DFT results

Ba2Ca2BiSbSe (space group I4mm); r²SCAN and r²SCAN+rVV10; ε∞: 9.20; lattice contribution to the static dielectric constant: 25.8; index of refraction (n): 3.03; linear birefringence: 0.204; sub-bandgap reflectance: 0.254; electronic part of the polarisability (αel): 45.5 Å³ per formula unit
Ru2HfIn (space group P4/mmm); r2SCAN; density of states at the Fermi energy: 0.50 per eV per atom
HfGeTe4 (space group Cmc21); HSE06; computed band gap energy Eg of the free-standing monolayer: 1.33 eV
MnFeB3(131) (space group Cmcm); RPBE (remark: on (131), next to B, Fe and Mn); dissociative adsorption barrier of gas-phase N2 (RPBE): 2.61 eV
Y2Ag2SeS3 (space group Cm); r2SCAN; silver electric field gradient (Vzz): 6.40 ×10²¹ V/m²; ηQ(Ag): 0.08; selenium electric field gradient (Vzz): 7.61 ×10²¹ V/m²; ηQ(Se): 0.75
Ca3Ga2N4 (space group C2/c), Ca antisite on the Ga site, under the most favorable growth conditions for the defect; r²SCAN with HSE06 band edges (remark: further charges may be stable); formation energy with the Fermi level at midgap: 1.67 eV
Ba2TiO4 (space group P21/c); r2SCAN; band-gap shift per unit pressure: 31.2 meV/GPa; computed volumetric deformation potential of the energy gap: -2.16 eV; computed logarithmic volume derivative of the minimum direct bandgap: -2.98 eV; bulk modulus −V(∂P/∂V): 69.3 GPa
Al6ON3 (space group P3m1); r2SCAN; theoretical density: 2.78 g/cc; decomposition energy ΔEd (compound minus competing phases): 263 meV per atom; cohesion energy: 5.14 eV per atom; density of states at the Fermi level: 0.13 per eV per atom
Y2SiO5(10-1) (C2/c)/InGaO3(10-10) (P63/mmc) stack; r²SCAN+rVV10; W_sep: 1.21 J m-2; shortest nearest-neighbor distance across the interface: 1.88 angstrom; interface dipole Δ: 1.01 eV
KHgPaCl6 (space group P-31c); r²SCAN+rVV10; energy above the convex hull: 83 meV per atom; cohesion energy: 3.73 eV per atom; theoretical density: 3.54 g/cc; formation enthalpy with spin-orbit coupling: -1.907 eV per atom
Ruddlesden–Popper Ba3Sn2O7, vanadium replacing Sn, substituted fraction x = 1/4; HSE06; computed electronic gap between occupied and empty levels: 2.997 eV; total magnetic moment per cell: 1 μB; max. atomic spin moment ms: 0.984 μB
Pb6CdTe7 (space group I4/mmm); MACE-MPA-0 (machine-learned potential); B0: 38 GPa
1T-HfS2 (space group P-3m1), orbitals: Hf S; r²SCAN+D3; computed smallest direct bandgap minus fundamental bandgap of an isolated layer: 0.76 eV; ionisation energy of a free-standing layer: 6.71 eV; vacuum level offset ΔE_vac between the two sides of an isolated layer: 0.00 eV; computed bandgap difference ΔEg (isolated layer minus bulk crystal): 0.31 eV; net magnetic moment per unit area of a freestanding monolayer: 0 μB per nm²
NaVW2S6 (space group P63/mcm); r²SCAN+rVV10; atomic volume: 19.4 Å³/atom
CoSbTe (space group P21/c); r2SCAN; ΔEf: -0.18 eV per atom
ZnTe (space group F-43m), Cl on Te's site; HSE06 (remark: the host may rearrange around Cl_Te(-1); shallow levels aren't counted); lowest stable charge state q_min: -1 e